compound	space group	case	method	calculated band gap [eV]
LaNiSb	P63/mmc	(11-20) surface, 4.4 Å film	HSE	0.71